Calculated properties

r2SCAN meta-GGA run on Sc2Ir5Si3 [Cmc21] finished: formation enthalpy = -0.97 eV/atom
r2SCAN meta-GGA run on B12SiC [R3m, rhombohedral] finished: formation enthalpy = -0.01 eV/atom